Calculated properties

- Hf-Nb-Ir compound Hf2NbIr (P4/mmm, No. 123): r2SCAN field gradient's asymmetry (Hf) 0.00, field gradient Vzz (Nb) 8.16 ×10²¹ V/m², field gradient's asymmetry (Nb) 0.00